Sn(NH3)ICl (P1) was studied in rev-vdW-DF2, where its magnetic moment per formula unit equals 0.00 μB.